r²SCAN + spin-orbit coupling gives electrons in Na2HgO2 (space group I4/mmm) an absolute Seebeck coefficient S(T = 300 K) at doping level N = 1e+18 cm⁻³ of -612 μV K⁻¹, an absolute Seebeck coefficient S(T = 300 K) at doping level N = 1e+19 cm⁻³ of -414 μV K⁻¹, an absolute Seebeck coefficient S(T = 300 K) at doping level N = 1e+20 cm⁻³ of -217 μV K⁻¹ and an absolute Seebeck coefficient S(T = 300 K) at doping level N = 1e+21 cm⁻³ of -48 μV K⁻¹.